DFT results

Within r²SCAN, AgSb2As (space group No. 99) is found to have a ρλ figure of merit along the worst transport axis of 16.9 ×10⁻¹⁶ Ω m².